## TaAs2 [C2/m]
r²SCAN results
calculated bandgap: 0.00 eV

## TiVN2 [P4/mmm]
r²SCAN results
modulus of rigidity: 197 GPa
tensile modulus: 479 GPa
Poisson's coefficient ν: 0.22
ρ_calc: 5.67 g/cm3
bulk modulus: 283 GPa
universal anisotropy index (5G_V/G_R + K_V/K_R − 6): 0.15

## tetragonal In₃PSb₂ [P4/mmm, no. 123]
LDA results
density of states within about 0.2 eV of the Fermi energy: 0.535 states/eV per atom

## orthorhombic Al₂TlKO₄ [Pbca, no. 61], temperature: 300
Boltzmann equation in PET-MAD, on a structure that the potential relaxed and DFT didn't results
MLIP-BTE fraction of phonon thermal conductivity arising from intermode tunneling at 300 K: 58.94 %
relative contribution of four-phonon processes to the scattering of heat-carrying modes at 300 K, from the Boltzmann transport equation with a machine-learned potential: 15.1 %
phonon mean-free-path at a normalised accumulated thermal conductivity of 0.5 at 300 K (Peierls–Boltzmann equation, ML interatomic potential): 1.2 nm
lattice thermal conductivity along the a axis at 300 K from the Boltzmann transport equation with a machine learning interatomic potential: 1.29 W/(m·K)
phononic thermal conductivity κ_ph parallel to the crystallographic b axis at 300 K from the BTE with a machine learning potential (MLP): 1.93 W/(m·K)
MLIP-based BTE lattice thermal conductivity along c at 300 K: 1.57 W/(m·K)

## orthorhombic RuY₄Ge₈ [Pmm2, no. 25], ruthenium-99 Mössbauer spectra
r²SCAN results
Ru IS vs. Ru metal: -0.30 mm/s
eQV_zz(Ru): 0.28 mm/s
V_zz at the Ru nucleus: 3.66 ×10²¹ V/m²
quadrupole asymmetry parameter for ruthenium: 0.18

## orthorhombic Nb₅Ge [Cmmm, no. 65], Fᵢ center
r²SCAN results
remark: in a cell of 12 atoms
E_bind (single F interstitial): 1.88 eV
volume occupied by a single inserted F atom: 10.1 Å^3

## alpha-Al₂O₃, F_O-Vac_O complex
HSE results
remark: F_O–v_O(-2) has rearranged away from the named sites
defect magnetic moment μ in the q = -2 state: 1 μ_B

## Rh2MoO6 [P42/mnm]
HSE06+SOC results
Seebeck coefficient S_a of the undoped material at 600 K: -323 μV/K
Seebeck coefficient S_a of the undoped material at 900 K: -255 μV/K
S_c (undoped, 600 K): -103 μV/K
S_c (undoped, 900 K): -76 μV/K

## amorphous Ga2O3, interstitial O
HSE results
remark: this method missed its lab check; a learned potential made the glass; often inside a band
σ[ε_vert(-1→-2) − E_VBM] over sites: 0.18 eV

## orthorhombic AlZnTa [Amm2, no. 38]
r²SCAN results
ρ_calc: 10.12 g/cm3
decomposition energy (negative if stable): 16 meV atom⁻¹
crystal binding energy relative to isolated atoms: 4.66 eV atom⁻¹
D(E_F): 0.18 per eV per atom

## hexagonal GaRhTa [P6̄m2, no. 187]
r²SCAN results
average atomic basin volume of tantalum from Bader analysis: 14.2 Å^3
average atomic basin volume of rhodium from Bader analysis: 17.6 Å^3
average atomic basin volume of gallium from Bader analysis: 13.7 Å^3

## C8H18Cl3FeN2O6 [C2]
r²SCAN+SOC results
magnetic anisotropy energy density: 0.13 MJ/m³
E_MCA: 0.30 meV per magnetic atom
μ₀M_spin: 0.16 T

## hexagonal In₂PtZr₆ [P6̄2m, no. 189]
r²SCAN results
magnetic moment per atom: 0.00 Bohr magnetons per atom

## monoclinic CoEr₂Si₂ [C2/m, no. 12]
r²SCAN results
mean Bader charge on erbium atoms: 1.46 e
mean Bader charge on cobalt atoms: -0.67 e
mean Bader charge on silicon atoms: -1.13 e

## C40H28CuN2O6 [P-1]
HSE results
max abs(m) in Cu atomic spheres: 0.78 μ_B

## orthorhombic W₃CrSi₈ [C222, no. 21]
SevenNet-l3i5 (machine-learned potential) results
isotropic shear modulus μ (Hill approximation): 71.76 GPa
isotropic Young's modulus in the Voigt–Reuss–Hill (VRH) scheme: 191.2 GPa
highest zone-center phonon frequency of the computed cell: 422.2 cm⁻¹
polycrystalline Poisson's ratio ν (Hill average): 0.332
longitudinal wave velocity of the polycrystalline aggregate: 5.790 km/s
v_t (polycrystal): 2.904 km/s